At the r2SCAN level, CoTi₂Zr (space group P4/mmm, tetragonal) shows a partial DOS of Zr 4d states at E_F per eV and Zr atom of 0.79, a partial DOS of Ti 3d states at E_F per eV and Ti atom of 0.98 and a partial DOS of Co 3d states at E_F per eV and Co atom of 0.32.
According to r2SCAN+rVV10, Bi₃SnSb₄ (space group Amm2, orthorhombic) has a L* of 91, an a* value of -1, a CIELAB b* of -1 and a chroma C* of 1.
At the PBEsol level, Li₂CsAs (space group R3̄m, rhombohedral) shows an E_form of -0.59 eV per atom.
According to r2SCAN+rVV10, the RbLaSe₂O₆(110) surface (space group C2/c, monoclinic) has a surface formation energy of 0.44 J/m².
According to r2SCAN, LaPdAl11 (space group C2/m) has a reflectivity for light of wavelength 450 nm of 74 %, a reflectivity for light of wavelength 550 nm of 77 %, a reflectivity for light of wavelength 633 nm of 78 % and a reflectivity for light of wavelength 650 nm of 79 %.
According to r2SCAN with spin–orbit coupling, vanadium(IV) telluride (space group C2/m, monoclinic) has a magnetic polarization J (spin only) of 0.21 T.
At the r2SCAN with HSE06 band edges level, the point defect Sb_Sn in SnTiO₄ (space group Cm, monoclinic) (2a position (0.68, 0, 0.65), optimal growth conditions for forming this defect) shows a charge-state +1 formation energy (E_F at the VB maximum) of -3.00 eV and a charge-state -1 formation energy (E_F at the VB maximum) of 3.76 eV.
At the r2SCAN level, SnCuNa₂Cl₆ (space group R3, rhombohedral) (under 1 GPa) shows a relative change in volume ΔV/V_0 of -2.675 %.